{"compound": "PuNi3-type ThFe₃", "method": "r²SCAN", "unit cell volume (hexagonal axes) [Å³]": 589.7, "number of formula units Z": 9, "volume per atom [Å³]": 16.38}
{"compound": "ScHf₃N", "space_group": "No. 31", "method": "r²SCAN", "volume of the conventional unit cell (10 atoms) [Å³]": 186.7, "volume per atom [Å³]": 18.67}
{"compound": "ZrAuSn₂", "space_group": "No. 123", "method": "PBEsol", "volume of the conventional unit cell [Å³]": 82.70, "number of formula units Z": 1}
{"compound": "ordered Ge₀.₅Sn₂.₅N₄", "space_group": "No. 6", "method": "PET-MAD-S 1.6 (machine-learned potential)", "cell volume (14 atoms) [Å³]": 222.7}
{"compound": "Cu₃MnSe₂S₂", "space_group": "No. 35", "method": "r²SCAN", "cell volume V (16 atoms) [Å³]": 330.9, "volume per atom [Å³]": 20.68}
{"compound": "PbMgSe2", "space_group": "P3m1", "method": "PBE", "unit cell volume [Å³]": 131.8, "number of atoms in the cell": 4}
{"compound": "CdI2-type SnSe₂", "method": "PET-OMAD-S+D3(BJ) (machine-learned potential)", "conventional cell volume [Å³]": 70.03, "number of formula units Z": 1, "volume per atom [Å³]": 23.34}
{"compound": "CoNi₃Ge₂Si₂", "space_group": "No. 6", "method": "PBE", "cell volume (Z = 1) [Å³]": 102.8}
{"compound": "LiNbO3-type ZnGeO₃", "method": "rigid-ion Morse (force field)", "unit cell volume (hexagonal axes) [Å³]": 283.4, "number of formula units Z": 6}
{"compound": "CaRh₂Ga₃", "space_group": "No. 191", "method": "r²SCAN", "cell volume [Å³]": 309.2, "number of atoms in the cell": 18, "volume per atom [Å³]": 17.18}
{"compound": "MnPtPd₂Fe₄", "space_group": "No. 47", "method": "MACE-MPA-0 (machine-learned potential)", "cell volume V [Å³]": 109.5, "number of formula units Z": 1, "volume per atom [Å³]": 13.69}
{"compound": "AgLiHgSiTe₄", "space_group": "No. 82", "method": "Hartree-Fock+SOC", "unit cell volume [Å³]": 548.2, "number of formula units Z": 2}
{"compound": "MgY₂SiO₆", "space_group": "No. 148", "method": "r2SCAN+rVV10", "unit-cell volume (hexagonal axes, 30 atoms) [Å³]": 304.9, "volume per atom [Å³]": 10.16}
{"compound": "Ni2C", "space_group": "P-62m", "method": "N12", "unit cell volume [Å³]": 74.12, "number of formula units Z": 3, "volume per atom [Å³]": 8.236}
{"compound": "YTiNi", "space_group": "Pnma", "method": "r²SCAN", "cell volume [Å³]": 228.5, "number of formula units Z": 4}
{"compound": "BaSrPtCl", "space_group": "No. 11", "method": "r²SCAN", "volume of the unit cell (Z = 2) [Å³]": 247.1}
{"compound": "Li₂SO₄·H₂O", "space_group": "No. 4", "method": "r2SCAN+D3", "unit-cell volume (20 atoms) [Å³]": 197.8}
{"compound": "Pt₄CuAl₃", "space_group": "No. 10", "method": "vdW-DF-cx", "volume of the unit cell (Z = 1) [Å³]": 114.0}
{"compound": "CdSnSb₂", "space_group": "No. 156", "method": "PBEsol", "unit cell volume [Å³]": 137.6, "number of formula units Z": 1}
{"compound": "CrNi₆Sb", "space_group": "No. 225", "method": "PBE", "unit cell volume [Å³]": 389.4, "number of formula units Z": 4}
{"compound": "SnGe2CSi8", "space_group": "Cm", "method": "r²SCAN", "unit cell volume (24 atoms) [Å³]": 471.4}
{"compound": "Rh2TiGe", "space_group": "Fm-3m", "method": "rSCAN", "volume of the conventional unit cell [Å³]": 228.0, "number of atoms in the cell": 16}
{"compound": "Ba₂ZrSnO₆", "space_group": "No. 225", "method": "SevenNet-0 (machine-learned potential)", "unit cell volume [Å³]": 600.4, "number of atoms in the cell": 40}
{"compound": "SrP", "space_group": "No. 12", "method": "r²SCAN", "unit cell volume [Å³]": 502.0, "number of atoms in the cell": 16}